We ran r²SCAN on TlAlTe2 [I-42d] and found that its unit-cell volume is 560.2 Å³ and its number of atoms in the cell is 16. We ran r2SCAN+U on VPbTl₂O₄ [No. 11] and found that its unit-cell volume (Z = 2) is 351.8 Å³. We ran r²SCAN on Pt₆PbO₈ [No. 200] and found that its unit-cell volume (15 atoms) is 189.5 Å³. We ran optB88-vdW on Ge₂ZrNbO₆ [No. 25] and found that its unit-cell volume is 139.5 Å³ and its number of atoms in the cell is 10. We ran rev-vdW-DF2 on zirconium disulfide [No. 186] and found that its unit-cell volume (6 atoms) is 136.9 Å³ and its volume per atom is 22.82 Å³. When InLa₃O₆ [No. 36] is calculated with r²SCAN, the unit-cell volume is 658.4 Å³ and the number of atoms in the cell is 40. When Ac₂RaO₄ [No. 63] is calculated with HSE, the unit-cell volume (28 atoms) is 571.2 Å³. When cobalt(II) sulfide [No. 66] is calculated with r²SCAN, the unit-cell volume is 130.4 Å³ and the number of formula units Z is 4. We ran GGA-PBEsol on GaNi₆Ta [No. 187] and found that its unit-cell volume is 91.62 Å³ and its number of atoms in the cell is 8. We ran r²SCAN on CuPd₁₁Ac₄ [No. 139] and found that its unit-cell volume is 627.8 Å³ and its number of atoms in the cell is 32. We ran r²SCAN on Ho₂CsTe₃ [No. 194] and found that its unit-cell volume is 421.8 Å³, its number of formula units Z is 2 and its volume per atom is 35.15 Å³. When Cu₅YS₄ [No. 9] is calculated with r2SCAN+rVV10, the unit-cell volume (Z = 4) is 667.6 Å³ and the volume per atom is 16.69 Å³. We ran PET-MAD-S 1.6 (machine-learned potential) on ordered Hg₀.₈Zn₀.₂Se₀.₂Te₀.₈ [No. 8] and found that its unit-cell volume is 654.2 Å³, its number of atoms in the cell is 20 and its volume per atom is 32.71 Å³. When AlZnAsS [No. 160] is calculated with r²SCAN, the unit-cell volume (hexagonal axes) is 255.1 Å³ and the number of formula units Z is 3. We ran MS1 on ThAg₂K₂S₄ [No. 12] and found that its unit-cell volume is 457.7 Å³ and its number of formula units Z is 2. When ZnLiZrSc [No. 99] is calculated with GGA-PBEsol, the unit-cell volume (Z = 1) is 74.57 Å³. When HgBa₂Ge [No. 225] is calculated with r2SCAN+rVV10, the unit-cell volume is 535.5 Å³, the number of formula units Z is 4 and the volume per atom is 33.47 Å³. When CdRbP [No. 194] is calculated with LDA, the unit-cell volume (Z = 2) is 167.0 Å³. We ran r2SCAN+U on lithium iron(III) pyrophosphate [No. 4] and found that its unit-cell volume is 258.1 Å³ and its number of atoms in the cell is 22. We ran SevenNet-l3i5 (machine-learned potential) on TiSnSr₂O₆ [No. 123] and found that its unit-cell volume (Z = 1) is 130.8 Å³. We ran PET-OMAD-S (machine-learned potential) on Zr₃HfSe₈ [No. 21] and found that its unit-cell volume is 599.2 Å³ and its number of formula units Z is 2. We ran HSE on CoMg₂O₃ [No. 164] and found that its unit-cell volume (Z = 1) is 56.29 Å³. When AlAgRuTi [No. 119] is calculated with RPBE, the unit-cell volume (Z = 2) is 125.9 Å³. We ran MACE-MPA-0 (machine-learned potential) on PbCd2Se2Te [P3m1] and found that its unit-cell volume is 164.9 Å³, its number of formula units Z is 1 and its volume per atom is 27.48 Å³.